Simulation summary

Within r2SCAN+U, PuAg2LiO4 (No. 10) is found to have a Pu spin moment magnitude (with SOC) of 2.53 μ_B.